Calculated properties

TaOs2 (Fd-3m)
functional: PBE
formation energy per atom: 0.0 eV atom⁻¹

hexagonal niobium diboride, under an applied pressure of 4 GPa
functional: PBEsol
remark: without LO-TO splitting
maximum zone-center phonon frequency (no LO-TO splitting): 833 cm-1

Al4TeSeS2 (P3m1), +1% biaxial strain in the (0001) plane
functional: PBE+D3(BJ)
lowest optical-branch frequency at the BZ center (negative for an imaginary mode): 25.47 cm-1

RuPo2 (C2/m, No. 12)
functional: r²SCAN+rVV10
density: 10.94 g/cc
E_compound − E_competing phases: 91 meV per atom
cohesion energy: 3.83 eV atom⁻¹
density of states at the Fermi level: 0.72 per eV per atom

LaSbTe (Pnma)
functional: PBE
net magnetization: 0.0 μB/atom

RbLuZnF6 (F-43m, No. 216)
functional: r2SCAN
formation energy per atom: -3.5 eV atom⁻¹

Bi2MgI2 (P-3m1, No. 164)
functional: HSE06 with spin-orbit coupling
HSE06+SOC band gap: 0.39 eV
HSE06 topological band gap: 0.39 eV

RbAsSeS (Cm, No. 8)
functional: rev-vdW-DF2
net magnetization: 0.0 μB/atom

TaVO4 (I41md, No. 109)
functional: PBE
density: 7.31 g/cc
E_compound − E_competing phases: 4 meV per atom
cohesion energy: 6.94 eV atom⁻¹
density of states at the Fermi level: 0.28 per eV per atom

Ba4Mo13O14N7 (Pmna)
functional: r2SCAN
density: 7.46 g/cc
E_compound − E_competing phases: 28 meV per atom
cohesion energy: 5.81 eV atom⁻¹
density of states at the Fermi level: 0.36 per eV per atom

Ti3Pt4Sb4 (P-43m, No. 215)
functional: r2SCAN
density: 9.95 g/cc
cohesion energy: 5.11 eV atom⁻¹

LiCuGe (P63/mmc, No. 194)
functional: r2SCAN
net magnetization: 0.0 μB/atom

AsCl5 (Pmmn)
functional: r²SCAN+D4
formation energy per atom: -0.6 eV atom⁻¹

Y2InN3 (P-3m1)
functional: LDA
electron band mass: 0.27 m₀

CaBiO2Br (P21/m)
functional: HSEsol
cell volume per atom: 20 Å³/atom

Heusler LiNi2Ge (Fm-3m)
functional: PBEsol
lowest optical-branch frequency at the BZ center (negative for an imaginary mode): 179.6 cm-1